- ordered Hg0.75Cd0.25Se0.25Te0.75 (Pmm2): HSE computed minimum direct band gap 0.187 eV